First-principles data

Formula & Space group & Functional & Result \\
\hline
Pt7Zn & Fm-3m, No. 225 & r2SCAN meta-GGA & L* value 88; CIELAB a* 2; b* 7; CIELAB chroma C* 7 \\
SrMgGe2O6 & C2/c & r2SCAN shifted to the HSE06 gap & photon energy hν at the 1 per micron onset of direct absorption 5.24 eV; calculated absorption onset energy minus bandgap 0.22 eV; photon energy hν at the 10 per micron onset of direct absorption 6.04 eV; α at 589 nm (direct transitions only) 0.00 per μm; ideal solar cell efficiency for a 0.5 μm thick absorber with direct absorption only 0.0 % \\